Computed values

[PBE+D3] half-Heusler MnIrSn: cell volume V = 225.5 Å³, number of formula units Z = 4
[SevenNet-l3i5 (machine-learned potential)] WCr2 [Fd-3m]: cell volume V = 315.8 Å³, number of formula units Z = 8
[DFT (r2SCAN)] Sr2In2O5 [Pbcm]: unit cell volume (36 atoms) = 558.7 Å³
[r2SCAN+U] Li₄Co₃Sn₃Sb₂O₁₆ [Cm]: cell volume (Z = 2) = 625.0 Å³
[SevenNet-0 (machine-learned potential)] Ti3SnO [Pm-3m]: unit cell volume = 73.78 Å³, number of formula units Z = 1
[DFT (r2SCAN)] Ba-Pd-Ga compound Ba₂Pd₅Ga₃ [Ibam]: unit-cell volume = 847.6 Å³, number of formula units Z = 4, volume per atom = 21.19 Å³
[DFT (r2SCAN)] RhAsTe [P2₁3]: conventional cell volume = 238.8 Å³, number of atoms in the cell = 12
[PET-OMAD-S+D3(BJ) (machine-learned potential)] Al₄TeSeS₂ [P3m1]: volume of the conventional unit cell = 184.8 Å³, number of formula units Z = 1, volume per atom = 23.10 Å³